DFT results

Fe3Mn2Si (No. 194) by r2SCAN => cell volume V 151.9 Å³, number of formula units Z 2